First-principles data

DFT (r2SCAN) predicts that a complex of La incorporated on the Hf sublattice and Zr incorporated on the Hf sublattice (La_{Hf}–Zr_{Hf}) in o-HfO2 (space group Pca21, #29) has an Eb (La_{Hf}^× + Zr_{Hf}^× -> (La_{Hf}–Zr_{Hf})^×, > 0 is attractive) of 0.00 eV and an Eb (La_{Hf}′ + Zr_{Hf}^× -> (La_{Hf}–Zr_{Hf})′, > 0 is attractive) of 0.00 eV. hybrid DFT (HSE06) predicts that interstitial C next to interstitial O in diamond cubic Si (space group Fd-3m) has an Eb (Fermi level at the valence band maximum, > 0 is attractive) of 1.61 eV, an Eb (Fermi level in the middle of the gap, > 0 is attractive) of 1.55 eV, an Eb (Fermi level at the conduction band minimum, > 0 is attractive) of 1.42 eV and an Eb (neutral pair from neutral constituents, > 0 is attractive) of 1.55 eV.